Computed values

Compound & Symmetry & Method & Result \\
\hline
La$_2$NbO$_6$Yb & P2$_1$/c, monoclinic & r2SCAN meta-GGA & EFG V$_{zz}$ (La) -13.0 ×10²¹ V/m²; quadrupole asymmetry parameter for lanthanum 0.29; magnitude of the La quadrupole coupling constant 64.6 MHz; frequency of the uppermost La NQR line 13.7 MHz; EFG V$_{zz}$ (Nb) -9.84 ×10²¹ V/m²; quadrupole asymmetry parameter for niobium 0.06 \\
Cl$_6$GeKSc & P$\bar{3}$1c, trigonal & r2SCAN+rVV10 & EFG V$_{zz}$ (K) -0.33 ×10²¹ V/m²; quadrupole asymmetry parameter for potassium 0.00; magnitude of the K quadrupole coupling constant 0.485 MHz; frequency of the uppermost K NQR line 0.243 MHz; EFG V$_{zz}$ (Sc) -0.08 ×10²¹ V/m²; quadrupole asymmetry parameter for scandium 0.00 \\
Rh$_3$ScZn$_2$ & P$\bar{3}$m1, trigonal & r2SCAN meta-GGA & EFG V$_{zz}$ (Sc) -0.10 ×10²¹ V/m²; quadrupole asymmetry parameter for scandium 0.00; magnitude of the Sc quadrupole coupling constant 0.526 MHz; frequency of the uppermost Sc NQR line 0.113 MHz \\
Ga$_3$LaPd$_2$ & P6/mmm, hexagonal & r2SCAN meta-GGA & EFG V$_{zz}$ (La) 10.4 ×10²¹ V/m²; quadrupole asymmetry parameter for lanthanum 0.00; magnitude of the La quadrupole coupling constant 51.7 MHz; frequency of the uppermost La NQR line 11.1 MHz; EFG V$_{zz}$ (Ga) -6.07 ×10²¹ V/m²; quadrupole asymmetry parameter for gallium 0.24 \\